Simulation summary

| Formula | Symmetry | System | Theory | Remark | Result |
|---|---|---|---|---|---|
| NbCo4Al5 | P4/mmm | - | r2SCAN meta-GGA | - | electrons per atom (filled shells, Nb 4d) 4.4; band centre from the Fermi level (filled shells, Nb 4d) -2.26 eV; electrons per atom (filled shells, Co 3d) 8.1; band centre from the Fermi level (filled shells, Co 3d) -1.97 eV; electrons per atom (filled shells, Al 3p) 2.3; band centre from the Fermi level (filled shells, Al 3p) -4.19 eV |
| Na<sub>2</sub>Li<sub>2</sub>OsO<sub>6</sub> | P-31m, no. 162 | - | r²SCAN shifted to the HSE06 gap | - | refractive index at long wavelengths 2.43; electronic permittivity 5.89; refractive index at 589 nm 2.78; birefringence at long wavelengths 0.141; birefringence at 589 nm 0.254; onset of direct absorption at 1 per μm 2.67 eV |
| MnRu<sub>4</sub>Ga<sub>3</sub> | R-3m, no. 166 | - | HSE06 hybrid DFT | not the ground state | volume 13.5 Å³/atom |
| β-AlIn<sub>0.25</sub>Ga<sub>0.75</sub>O<sub>3</sub>/β-Ga<sub>2</sub>O<sub>3</sub> interface, coherently strained to (−201)-oriented β-Al<sub>0.25</sub>Ga<sub>1.75</sub>O<sub>3</sub> | - | - | a dielectric-dependent hybrid + SOC | this method failed a lab check: barrier for holes | hole barrier from the first layer into the second -0.017 eV |
| Cd2Si2AsP3 | C2 | holes | r²SCAN + SOC | - | Seebeck coefficient at 600 K (doping 1e+18 per cm³) 604 μV/K; Seebeck coefficient at 600 K (doping 1e+19 per cm³) 411 μV/K; Seebeck coefficient at 600 K (doping 1e+20 per cm³) 250 μV/K; Seebeck coefficient at 600 K (doping 1e+21 per cm³) 127 μV/K |
| Cd<sub>3</sub>ZnS<sub>4</sub> | P-43m, no. 215 | Cd-site Li | r²SCAN with HSE06 band edges | - | transition level above valence band (+1/0) 0.23 eV; transition level below conduction band (+1/0) 2.10 eV; transition level above valence band (0/-1) 0.31 eV; transition level below conduction band (0/-1) 2.02 eV |
| Lu<sub>2</sub>Au<sub>2</sub>In | P4/mbm, no. 127 | - | r2SCAN meta-GGA | - | reflectance (450 nm) 45 %; reflectance (550 nm) 60 %; reflectance (633 nm) 71 %; reflectance (650 nm) 70 % |
| Ru<sub>2</sub>Rh<sub>4</sub>Ni<sub>5</sub> | P-1, no. 2 | - | HISS | - | density of states within about 0.4 eV of the Fermi level 0.772 states/eV per atom |
| YCoRhSi<sub>2</sub> | I-4m2, no. 119 | - | r2SCAN meta-GGA | - | field gradient Vzz (Y) -2.70 ×10²¹ V/m²; field gradient's asymmetry (Y) 0.00; field gradient Vzz (Co) -3.28 ×10²¹ V/m²; field gradient's asymmetry (Co) 0.00; quadrupole coupling size (Co) 33.3 MHz; highest NQR line (Co) 7.14 MHz |
| BiMnVO5 | P-1 | - | r²SCAN+U | - | density 5.80 g/cm³; energy above competing phases -20 meV/atom |
| Bi4Te3Se3 | Cm | - | HSE06 + SOC | - | undoped Seebeck coefficient with scattering by density of states (300 K) -294 μV/K; undoped Seebeck coefficient with scattering by density of states (600 K) -196 μV/K; undoped Seebeck coefficient with scattering by density of states (900 K) -152 μV/K |
| CaAs<sub>2</sub>O<sub>6</sub> | P-31m, no. 162 | - | r2SCAN meta-GGA | without LO-TO splitting | highest zone-center phonon frequency 758 cm-1 |
| C<sub>13</sub>H<sub>16</sub>N<sub>2</sub>O<sub>6</sub> | P-1, no. 2 | - | r²SCAN+rVV10 | - | nearest neighbours (C–H) 1.09 Å; nearest neighbours (C–O) 1.21 Å; nearest neighbours (C–N) 1.28 Å; nearest neighbours (O–N) 1.37 Å |
| chalcopyrite AgGaSe<sub>2</sub> | I-42d, no. 122 | Se-site vacancy, defect formation energy minimized over growth conditions | r²SCAN+rVV10 with HSE06 band edges | - | formation energy with Fermi level at valence band top (charge +2) 1.23 eV; formation energy with Fermi level at valence band top (charge 0) 1.77 eV; formation energy with Fermi level at valence band top (charge -1) 2.85 eV; formation energy with Fermi level at valence band top (charge -2) 4.31 eV |
| SiO<sub>2</sub>-ZrO<sub>2</sub>-ZnO-TeO<sub>2</sub> glass (22 mol% SiO<sub>2</sub>, 18 mol% ZrO<sub>2</sub> and 6 mol% ZnO, balance TeO<sub>2</sub>) | - | - | r²SCAN+rVV10 | a learned potential made the glass | density 4.72 g/cm³ |
| Fe<sub>2</sub>SnCl<sub>6</sub> | C2/m, no. 12 | - | HSE06 hybrid DFT | - | sizes of the largest moments within atomic spheres (Fe) 3.62 μB |
| Y4ScSe5 | I4/mmm | - | r2SCAN meta-GGA | - | plasma frequency 5.45 eV; rms Fermi velocity 7.08 ×10⁵ m/s; resistivity times mean free path 12.3 ×10⁻¹⁶ Ω m²; lowest plasma frequency 4.78 eV; highest plasma frequency 5.76 eV; resistivity times mean free path along best axis 11.1 ×10⁻¹⁶ Ω m² |
| K<sub>2</sub>SrMgCl<sub>6</sub> | P2<sub>1</sub>/c, no. 14 | - | r²SCAN+rVV10 | - | mean Bader basin volume (K) 21.3 Å³; mean Bader basin volume (Sr) 18.3 Å³; mean Bader basin volume (Mg) 5.5 Å³; mean Bader basin volume (Cl) 34.2 Å³ |
| ZnCN<sub>2</sub>(110)/Ga<sub>2</sub>AsP(100) [zincblende (110)] heterointerface | - | - | r²SCAN+rVV10 with HSE06 band edges | - | valence offset (film less substrate) -1.82 eV; conduction offset (film less substrate) 1.34 eV |
| TaZn<sub>3</sub> | Pm-3m, no. 221 | - | r2SCAN meta-GGA | - | phonon-limited resistivity at 300 K 11.3 μΩ cm |
| GaPSe<sub>3</sub>S | P1, no. 1 | - | r²SCAN+rVV10 | without LO-TO splitting | highest zone-center phonon frequency 509 cm-1 |
| Sc<sub>5</sub>Ni<sub>2</sub>Pt | I4/mcm, no. 140 | - | r2SCAN meta-GGA | - | width of hyperbolic range 0.00 eV; mean interband ε2 from 800 to 2500 nm 40 |
| NbV<sub>2</sub>Ru<sub>3</sub> | P4/mmm, no. 123 | - | r2SCAN meta-GGA | - | unscreened plasma energy of free electrons 4.35 eV; least unscreened plasma energy over polarisations 2.32 eV; lowest plasmon 10.63 eV; sunlight absorbed by an opaque piece 36 %; daylight through a 10 nm film 9 %; width of hyperbolic range 0.00 eV |
| Ba2PuO2(AsO4)2 | C2/m | - | r²SCAN+U | - | other spins edge below the valence band top 0.07 eV; other spins edge above the conduction band bottom 0.32 eV |